We ran r2SCAN on monoclinic MoTc6C (space group P21, No. 4) and found that its conventional cell volume is 214.6 Å³ and its number of atoms in the cell is 16.